Calculated properties

r2SCAN+D4 predicts that potassium hexaboride (space group No. 221) has a cell volume V (Z = 1) of 74.13 Å³.
MACE-MPA-0 (machine-learned potential) predicts that TaSnSi8C10 (space group Pm) has a unit cell volume (Z = 1) of 229.4 Å³.
r2SCAN predicts that BaCmF₅ (space group No. 15) has a cell volume V of 444.9 Å³ and a number of atoms in the cell of 28.
SevenNet-l3i5 (machine-learned potential) predicts that MgZnO2 (space group P3m1) has a unit cell volume of 98.56 Å³ and a number of formula units Z of 2.
PBEsol predicts that Cs₂Zr₉Ru₁₂Al₅Sn₂ (space group No. 115) has a unit-cell volume of 588.0 Å³, a number of formula units Z of 1 and a volume per atom of 19.60 Å³.
LDA predicts that Mg₃ZnO₄ (space group No. 215) has a cell volume V of 92.02 Å³ and a number of formula units Z of 1.
PET-OMat-S (machine-learned potential) predicts that GeSc₂Se₂Te₂ (space group No. 119) has a conventional cell volume (14 atoms) of 371.1 Å³.
r2SCAN+U gives Co₃MnF₁₂ (space group No. 15) a cell volume of 767.4 Å³ and a number of formula units Z of 4.
PET-OMat-S (machine-learned potential) predicts that SnPb₄S₂Te₃ (space group No. 107) has a cell volume (Z = 2) of 642.4 Å³.
HSE06 predicts that InIrF6 (space group R-3) has a unit cell volume (hexagonal axes) of 336.8 Å³, a number of formula units Z of 3 and a volume per atom of 14.03 Å³.
r2SCAN predicts that Mg₂Pd₂Au (space group No. 12) has a unit cell volume of 162.5 Å³, a number of atoms in the cell of 10 and a volume per atom of 16.25 Å³.
CAM-B3LYP gives ordered In₀.₅Ga₀.₅P₀.₂₅As₀.₇₅ (space group No. 156) a unit-cell volume (8 atoms) of 199.4 Å³.